CsAuP in Cmce
functional: r2SCAN+rVV10
shear modulus: 11 GPa
Young's modulus: 28 GPa